Computed values

Formula & Symmetry & System & Theory & Remark & Result & measured \\
\hline
CrGdSO6 & No. 163 & - & r²SCAN+U & - & shortest S–O bond length 1.68 Å; shortest Cr–O bond length 1.96 Å; shortest Gd–O bond length 2.32 Å & - \\
Al2Si4O12 & No. 2 & - & r²SCAN+rVV10 & - & elastic stiffness C45 5.4 GPa; elastic stiffness C46 0.4 GPa; elastic stiffness C56 -0.1 GPa & - \\
ScPt2Zn & I-4m2 & (100) surface, 3.8 Å film & GGA-PBEsol & - & γ_surf 1.55 J m⁻² & - \\
Y3Gd5O12 & No. 24 & T = 600 K & r2SCAN meta-GGA & - & frequency at which the normalised accumulated lattice thermal conductivity reaches 50% 47 cm⁻¹; frequency at which the normalised accumulated lattice thermal conductivity reaches 90% 97 cm⁻¹ & - \\
NpNa3Sb2Se6 & No. 12 & - & HSE06 hybrid DFT & - & calculated direct band gap 2.02 eV & - \\
SnNb2O6 & C2/c & F on O's site, site 8f at 0.14 0.46 0.93 & r²SCAN with HSE06 band edges & further charges may be stable & 0–0 transition energy for hole capture starting from charge state 0 2.03 eV; lattice reorganization energy λ (h⁺ capture, initial q = 0) 0.57 eV; average phonon energy ⟨ħω⟩ for hole trapping at a defect of charge 0 76 meV; Huang–Rhys factor S (lower bound, hole capture, q = 0) 7.6; classical barrier for nonradiative hole capture in charge state 0 0.93 eV; PL peak position for radiative hole capture by the 0 charge state 1.46 eV & - \\
Sr6As2PN & No. 14 & - & r²SCAN+rVV10 & - & E_form -1.19 eV per atom & - \\
AuNiCa3 & No. 12 & - & r2SCAN meta-GGA & - & average Ca Bader charge 1.18 e; average Ni Bader charge -1.57 e; average Au Bader charge -1.99 e & - \\
CdSr3S4 & No. 221 & - & DD-RSH-CAM & - & calculated electronic band gap 1.19 eV & - \\
amorphous Hf84Lu16 oxynitride with 50% N & - & - & r²SCAN+rVV10 & a learned potential made the glass & κ_min (Cahill-Pohl, 300 K) 0.88 W/m-K; high-temperature limit of the Cahill-Pohl minimum thermal conductivity 0.97 W/m-K; longitudinal wave velocity 4.67 km s⁻¹; transverse sound speed c_T 2.44 km s⁻¹ & - \\
PtO2 & No. 64 & - & r²SCAN+rVV10 & - & hull distance 83 meV/atom; cohesive energy 4.53 eV per atom; ρ 10.6 g/cm^3; heat of formation with spin-orbit effects included -0.615 eV per atom & PtO2 (P-3m1): density 10.2 g/cm³; PtO2 (phase not stated): formation enthalpy -0.464 eV/atom (298 K) \\
MgNa4Si2Se6 & No. 5 & - & r2SCAN meta-GGA & signs depend on the cell's orientation & d22 coefficient for second-harmonic generation -3.03 pm/V; d23 coefficient for second-harmonic generation 1.54 pm/V; d16 coefficient for second-harmonic generation 0.13 pm/V; d14 coefficient for second-harmonic generation 0.10 pm/V & - \\